First-principles data

harmonic phonons (r2SCAN, with PBEsol+U's Born charges) run on trigonal Cs₂F₆Nb (space group No. 164) finished: r2SCAN ratio of the top to the bottom of the first phonon gap (1 if gapless) = 1.15, r2SCAN ZPE = 37.5 meV per atom, r2SCAN phonon entropy Sph(298 K) = 318.6 J/(mol K), harmonic vibrational heat capacity at 298 K calculated with r2SCAN = 200.7 J/(mol K)
r²SCAN run on indium β-alumina (Al₁₁InO₁₇) finished: heat capacity at constant volume (50 K) = 38 J/(mol K), heat capacity at constant volume (100 K) = 122 J/(mol K), heat capacity at constant volume (200 K) = 328 J/(mol K), heat capacity at constant volume (298 K) = 470 J/(mol K), heat capacity at constant volume (600 K) = 638 J/(mol K), heat capacity at constant volume (1000 K) = 690 J/(mol K)
r²SCAN run on rhombohedral CuPd₂W (space group No. 160) finished: energy above the ground-state hull = 132 meV per atom, cohesive energy of the solid = 4.98 eV/atom, DOS(EF) = 0.80 per eV per atom, bare electronic specific heat coefficient γ = 7.48 mJ/(mol K²), ρ_calc = 13.26 g cm⁻³, energy of formation including the spin-orbit interaction = 0.044 eV/atom
r²SCAN run on Y3Ag3Zn2 (space group P-62m) finished: energy above the ground-state hull = 88 meV per atom, cohesive energy of the solid = 3.27 eV/atom, DOS(EF) = 0.94 per eV per atom, bare electronic specific heat coefficient γ = 17.84 mJ/(mol K²), ρ_calc = 6.80 g cm⁻³
PBEsol+DMFT run on Ti3VRu2Si4 (space group Amm2), +3% uniaxial strain along [010], other dimensions held finished: Sommerfeld constant = 35.46 mJ/(mol K²)
r²SCAN run on Pd₂In with Au substituted for 8 of the 16 Pd atoms and Zn for 4 of the 8 In atoms finished: excess volume relative to the pure elements = -6.68 %, heat of formation = -0.397 eV/atom, reaction energy for formation from competing phases = -0.00061 eV/atom
PBEsol run on rhombohedral arsenic (As) finished: absolute entropy at 298.15 K = 36.39 J/(mol K); vs measured: standard entropy 35.15 J/(mol K) (298 K)
r2SCAN, harmonic run on orthorhombic potassium aurate(III) (KAuO₂) (space group No. 47) finished: r2SCAN ratio of the top to the bottom of the first phonon gap (1 if gapless) = 1.48, r2SCAN ZPE = 53.4 meV per atom, r2SCAN phonon entropy Sph(298 K) = 107.2 J/(mol K)